At the r2SCAN meta-GGA level, PaNi2Ir3 (P6/mmm) shows a conventional cell volume of 93.18 Å³ and a number of formula units Z of 1. According to r2SCAN+rVV10, double perovskite cesium sodium scandium chloride has a conventional cell volume (40 atoms) of 1127 Å³ and a volume per atom of 28.17 Å³. According to bond-order (force field), trigonal Cd6Se5Te (P31m) has a conventional cell volume (12 atoms) of 342.0 Å³. At the SevenNet-l3i5 (machine-learned potential) level, trigonal Ge2Si (P3m1) shows a conventional cell volume of 134.9 Å³ and a number of atoms in the cell of 6. At the HSE06 hybrid DFT level, rhombohedral Sc2TlP (R-3m) shows a conventional cell volume (hexagonal axes) of 263.6 Å³ and a number of formula units Z of 3. According to r2SCAN meta-GGA, Ca2MgAu9Zn2 (C222) has a conventional cell volume of 528.4 Å³, a number of formula units Z of 2 and a volume per atom of 18.87 Å³. At the r2SCAN meta-GGA level, A15 Nb3Si shows a conventional cell volume (8 atoms) of 132.5 Å³. According to GGA-PBEsol, orthorhombic CsAuTe (Cmcm) has a conventional cell volume of 495.9 Å³ and a number of formula units Z of 4. According to mBEEF, Sr2CaRuSe6 (I4/m) has a conventional cell volume (Z = 2) of 527.9 Å³. According to r2SCAN meta-GGA, triclinic Tl2NiSbO5 (P1) has a conventional cell volume (18 atoms) of 284.6 Å³. At the r2SCAN meta-GGA level, trigonal Ce2N2Se (P-3m1) shows a conventional cell volume of 93.40 Å³ and a number of formula units Z of 1. At the HSE06 hybrid DFT level, rhombohedral Sn4SiGe3 (R3m) shows a conventional cell volume (hexagonal axes) of 682.4 Å³, a number of formula units Z of 3 and a volume per atom of 28.43 Å³.